DFT results

M-terbium tantalate, v_O, crystallographic site 8f, atomic coordinates (0.24, 0.47, 0.21) | r²SCAN with HSE06 band edges | emission width at 300 K (hole capture at charge +1): 0.69 eV
ordered Ba0.25Sr0.75F2 (Pm-3m), K_Ba | r²SCAN with HSE06 band edges (remark: further charges may be stable) | emission width at 300 K (electron capture at charge 0): 1.04 eV